Calculated properties

When BaMnS$_3$ (space group P6$_3$/mmc, No. 194) is calculated with PET-OMat-S (machine-learned potential), the unit-cell volume is 222.3 Å³ and the number of atoms in the cell is 10.